{"formula": "RhCu2In", "sg": "P4/mmm", "xc": "TM", "conventional cell volume [Å³]": 56.03, "number of formula units Z": 1}
{"formula": "Cu2Re3O9", "sg": "P6/mmm", "xc": "r²SCAN", "cell volume V [Å³]": 188.2, "number of formula units Z": 1}